Simulation summary

* K5AuP2 (space group P63/mmc): r2SCAN+rVV10 magnetic moment 0.00 μB/atom